DFT results

Compound & Symmetry & Functional & Result \\
\hline
LaAs$_2$P & Pm & r2SCAN meta-GGA & elastic constant (C44) 34.9 GPa; elastic constant (C55) 37.1 GPa; elastic constant (C66) 59.3 GPa; elastic constant (C15) -6.2 GPa; elastic constant (C25) -4.5 GPa; elastic constant (C35) -9.2 GPa \\
LaSe2F & P-1 & HSE06 hybrid DFT & calculated least direct gap 1.86 eV; calculated band gap with spin-orbit coupling 1.78 eV \\